| Formula | Space group | System | Functional | Remark | Result |
|---|---|---|---|---|---|
| Ga2Ir2CoMn2V | P-4m2 | - | r2SCAN meta-GGA | - | asymmetry parameter η of the V EFG tensor 0.00; V_zz(Mn) -0.44 ×10²¹ V/m²; asymmetry parameter η of the Mn EFG tensor 0.94 |
| Mg2SrO3 | Immm | at 600 K | r2SCAN meta-GGA | - | size of cubic forces relative to harmonic forces in per cent for classical thermal motion 20; four-phonon share of heat-carrying phonon scattering in per cent 17; tunnelling contribution as a percentage of thermal conductivity 10 |
| Ca2Ti7O16 | R-3 | - | r2SCAN meta-GGA | - | percent expansion of the a axis for 1% volume expansion 0.35; Δc/c (%) per 1% ΔV/V 0.30 |
| BF2 | P2_1/c | at 2 GPa | mBEEF | - | calculated smallest direct gap 5.605 eV |
| Ti5Si3 (pentatitanium trisilicide) | I4/mcm | spin-orbit: if heavy | phonons alone in r2SCAN, at 300 K | - | resistivity due to phonon scattering at 300 K, calculated with the r2SCAN functional and any correction for spin-orbit interaction 69.42 μΩ-cm; r2SCAN electron mean free path at 300 K, including any spin-orbit correction 3.4 nm |
| In0.5Ga0.5As–GaAs0.3125Sb0.6875 heterointerface on a (001) In0.25Ga0.75As substrate | - | - | HSE06 with spin–orbit coupling | - | conduction band lineup (GaAs0.3125Sb0.6875 measured from In0.5Ga0.5As) 0.620 eV; valence band lineup (In0.5Ga0.5As measured from GaAs0.3125Sb0.6875) -0.625 eV; calculated band gap of In0.5Ga0.5As 0.731 eV; calculated band gap of GaAs0.3125Sb0.6875 0.727 eV |
| Cs2UO9P2 | Pmmn | C-on-O substitution, site 2b at 0.25 0.75 0.09, in the growth that favours it most | r2SCAN with HSE06 band edges | further charges may be stable | defect formation energy ΔH_D,q (q = +2, E_F = E_V) 1.83 eV; defect formation energy ΔH_D,q (q = +1, E_F = E_V) 2.65 eV; defect formation energy ΔH_D,q (q = 0, E_F = E_V) 4.60 eV |
| Ag2BaGeS4 | I222 | - | DD-r2SCANH with spin-orbit coupling | - | DD-r2SCANH minimum direct gap minus fundamental gap 0.06 eV |
| Th2Ce3O9 | Cm | - | r2SCAN+U | - | net spin moment μ_S from a spin-orbit calculation 1.97 μB per formula unit |
| Ga2Al2As2PSb | P2 | - | DFT (PBEsol) | - | bulk modulus 68 GPa |
| monoclinic InSe | C2/m | at 600 K | r2SCAN+rVV10 | - | κ_lat 2.4 W m⁻¹ K⁻¹; κ_lat without phonon-isotope scattering 2.4 W m⁻¹ K⁻¹; lattice thermal conductivity κ_L for 100 nm grains 1.8 W m⁻¹ K⁻¹; thermal diffusivity due to phonons 1.5 mm²/s; constant-volume volumetric heat capacity ρc_v 1.54 MJ/(m³ K); heat-capacity-weighted phonon–phonon linewidth in per cent of frequency 3.6 |
| Al4TaTi5 | P4/mmm | - | r2SCAN meta-GGA | - | CIE 1976 lightness 80; a* value -1; CIE 1976 b* coordinate 3; CIE 1976 a,b chroma 3 |
| ThRa2S4 | Pbam | - | r2SCAN+rVV10 | - | CBM effective mass 0.74 mₑ |
| Ta2Si | I4/mcm | +2.4% uniaxial strain along [100] | DFT (PBEsol) | - | lowest optical phonon frequency at Γ (imaginary shown as negative) 107.6 cm-1 |
| PbKF3 | P2_13 | - | r2SCAN meta-GGA | - | V_zz(F) 3.87 ×10²¹ V/m²; asymmetry parameter η of the F EFG tensor 0.32 |
| BaCo(SeO3)2 | Pnma | (101) surface, ending in Ba over 2 O | r2SCAN+U | - | γ_surf 0.4 J/m^2 |